First-principles data

r2SCAN gives Ca₂Y (P3̄m1) a worst-axis ρ0λ of 29.5 ×10⁻¹⁶ Ω m².
r²SCAN with HSE06 band edges gives Zr₅Si₃ on Si(110), with interfacial Sr (remark: this method failed its lab check) an n-SBH of 0.41 eV and a p-SBH of 0.71 eV.
r²SCAN + spin-orbit coupling gives holes in gamma-GeSe (P63mc) (remark: The undoped crystal's own electrons and holes change the coefficient by 10 μV/K or more up to 10¹⁹ per cm³ at 300 K, up to 10²⁰ at 600 K and up to 10²⁰ at 900 K, and the second set's often at heavier doping and lower temperature too. Those values, of which some even have their sign reversed, hang on the gap, and on giving electrons and holes the same relaxation time. r2SCAN usually makes a gap too narrow. HSE06 gives these bands a gap of 0.21 eV) a (S²σ/τ)_max at T = 600 K subject to abs(S) ≥ 100 μV/K of 10 ×10¹⁰ W/(m K² s) and a (S²σ/τ)_max at T = 900 K subject to abs(S) ≥ 100 μV/K of 15 ×10¹⁰ W/(m K² s).
r2SCAN predicts that PtCrHfO6 (P42nm) has an electric field gradient Vzz at Cr of -7.06 ×10²¹ V/m², an EFG asymmetry parameter η at the Cr site of 0.53, a size of the Cr NMR quadrupolar coupling CQ of 25.6 MHz, a highest Cr NQR frequency of 13.4 MHz, an electric field gradient Vzz at Hf of 13.7 ×10²¹ V/m² and an EFG asymmetry parameter η at the Hf site of 0.52.
revPBE0 gives Ba₄SrMg₃Si₄ (Pm) a computed E_gap of 0.95 eV.
HSE06 gives Sc substituting for Al or Ga at the AlAs/GaAs(001) interface (sheet concentration of 1.56×10¹⁴ atoms/cm²) an E(Ga site, bulk GaAs) − E(main interface site) of 0.11 eV, a substitutional impurity energy on the gallium site in the second atomic plane of GaAs, referenced to the principal interface site of 0.05 eV, a ΔE vs. main interface site (Al site, AlAs atomic layer 1) of 0.00 eV and an E(Al site, bulk AlAs) − E(main interface site) of -0.04 eV.
r²SCAN+rVV10 with HSE06 band edges predicts that a cubic ZrO₂(110)/InSb(110) junction, fit 2 has a VBO (ZrO₂ relative to InSb) of -3.32 eV and a CBO (ZrO₂ relative to InSb) of 1.59 eV.
r²SCAN+SOC predicts that a (110) slab of Y₂IrIn (P4/mmm) (7.3-Å-thick slab) has a density of electronic states g(E) within roughly 0.2 eV on either side of the Fermi level of 0.781 states/eV per atom.
r²SCAN+rVV10 gives Ti₃NbAs₅ (C2/m) an E_form of -0.87 eV atom⁻¹.
r2SCAN gives Hf₂RhIrGe₂ (Pmc2₁) an electric field gradient Vzz at Rh of -3.38 ×10²¹ V/m² and an EFG asymmetry parameter η at the Rh site of 0.62.
r2SCAN gives Cu2HgSiO4 (Pmn21) an atomic volume of 12.0 Å^3/atom.
r²SCAN+U predicts that MnGa₂MoO₆ (C2/c) has a convex hull distance ΔE_hull of 56 meV per atom and a mass density of 5.47 g/cc.
r2SCAN predicts that YAgSnS3 (Pnma) has an atomic volume of 24.2 Å^3/atom.
LDA predicts that BaPd₂Sb₂ (I4/mmm) has an atomic volume of 23.8 Å^3/atom.
r2SCAN gives YRh₄In (F4̄3m) a lightness (L*) of 86, a colour parameter a* of -1, a CIELAB b* of 5 and a C* of 5.
r2SCAN gives Ba8InGe2 (C2/m) a G-modulus of 9.6 GPa, a tensile modulus of 24.1 GPa, a Poisson's ratio σ of 0.26, a mass density of 4.62 g/cc, a B of 16.2 GPa and a universal elastic anisotropy (AU) of 0.44.
r²SCAN shifted to the HSE06 gap gives triclinic calcium arsenate fluoride apatite an E_onset (direct absorption, α = 1/μm) of 6.48 eV, a computed E_onset − Eg of 0.25 eV, an E_onset (direct absorption, α = 10/μm) of 7.03 eV, a direct absorption coefficient at 589 nm of 0.00 per μm and a theoretical maximum power conversion efficiency of a 0.5 μm thick solar cell from direct absorption of 0.0 %.
HSE06 predicts that Ag₄MoTe₄ (I4̄2m) has a largest atomic spin magnetic moment of 1.851 μB.
linear response in r²SCAN gives Sr4CaAl9 (R-3m) an electron-phonon coupling constant of 0.37.
r2SCAN predicts that Ir2NbGa (P4/mmm) has a G-modulus of 126 GPa, a tensile modulus of 327 GPa, a Poisson's ratio σ of 0.30, a mass density of 15.3 g/cc, a B of 266 GPa and a universal elastic anisotropy (AU) of 0.16.
r2SCAN gives Fe₄Rh₁₅Ir (P4/mmm) a number of 3d electrons per iron atom in filled states of 6.4, an occupied Fe 3d band center relative to the Fermi level of -3.69 eV, a number of 4d electrons per rhodium atom in filled states of 8.2, an occupied Rh 4d band center relative to the Fermi level of -2.96 eV, a number of 5d electrons per iridium atom in filled states of 7.8 and an occupied Ir 5d band center relative to the Fermi level of -3.73 eV.
r2SCAN predicts that Ba3MgTaNbO9 (P3m1) has a high-frequency dielectric constant of 4.37, an ionic contribution to the dielectric constant of 27.6, a RI of 2.09, a n_max − n_min of 0.029, a R (below Eg) of 0.124 and an optical polarizability of 26.0 Å³ per formula unit.
r2SCAN predicts that LaMg₃In₂ (Immm) has an electric field gradient Vzz at La of 11.1 ×10²¹ V/m², an EFG asymmetry parameter η at the La site of 0.03, a size of the La NMR quadrupolar coupling CQ of 55.4 MHz and a highest La NQR frequency of 11.9 MHz.
r2SCAN gives Mn₂Ni₉Al (P4/mmm) an average QTAIM atomic volume of Mn of 10.0 Å3, an average QTAIM atomic volume of Ni of 12.0 Å3 and an average QTAIM atomic volume of Al of 5.0 Å3.